DFT results

Zr2Si (P-62m, hexagonal) was studied in r2SCAN, where its conventional cell volume (9 atoms) equals 178.5 Å³.